1. Fe2Pd in Cmcm, start: PBEsol: G₀W₀@PBEsol PBEsol+G0W0 quasiparticle lifetime of electrons 2 eV above the Fermi level 1.9 fs, PBEsol+G₀W₀ inelastic mean free path (IMFP) of 2 eV electrons 0.8 nm, PBEsol+G0W0 quasiparticle lifetime of holes 2 eV below the Fermi level 2.9 fs, inelastic mean free path λ_h for holes at 2 eV from one-shot GW with a PBEsol starting point 0.5 nm, PBEsol+G₀W₀ inelastic mean free path (IMFP) of 5 eV electrons 1.2 nm, ratio of majority-spin to minority-spin electron inelastic mean free paths at 2 eV (G0W0 on PBEsol) 29.6